Compound  Symmetry  System  Theory  Remark  Result
CaLaCrVO6  Pc, monoclinic  -  derived from displacements and Berry phases for the dielectric response (r²SCAN+U)  -  lowest polar vibration 105 cm⁻¹
FrCdI3 (francium cadmium iodide)  C2/m, monoclinic  (110)-oriented surface, 17.4 Å film  HISS+SOC  -  surface ionization energy 6.77 eV
MnAsO4  Cmmm, orthorhombic  -  r²SCAN+U  -  quadrupole coupling size (As) 29.0 MHz; highest NQR line (As) 14.6 MHz
Y3Au2Al9 intermetallic  Immm, orthorhombic  -  r²SCAN  -  resistivity times mean free path along worst axis 53.5 ×10⁻¹⁶ Ω m²
SrNb4Se8 (strontium niobium selenide)  C2/m, monoclinic  -  HSE06  -  sizes of the largest moments within atomic spheres (Nb) 0.46 μB
NiMnF8 (nickel manganese fluoride)  P-421m, tetragonal  -  r²SCAN+rVV10  -  energy of formation -2.09 eV/atom
CoMnSeO6  C2/c, monoclinic  -  r²SCAN+U  without LO-TO splitting  top optical phonon 719 cm-1
cubic perovskite TlMnCl3  Pm-3m  -  HSE06  -  isotropic shear modulus 17.2 GPa; isotropic Young's modulus 44.5 GPa; isotropic Poisson's ratio 0.290; elastic constant C11 60.6 GPa; elastic constant C12 22.6 GPa; elastic constant C13 22.6 GPa